DFT results

SnScCuTe2Se (Cmcm) | r²SCAN | Se 4p-band center vs. VBM (occupied states): -3.45 eV
PtGeS4 (P2/m) | r2SCAN+rVV10 | S 3p-band center vs. VBM (occupied states): -3.00 eV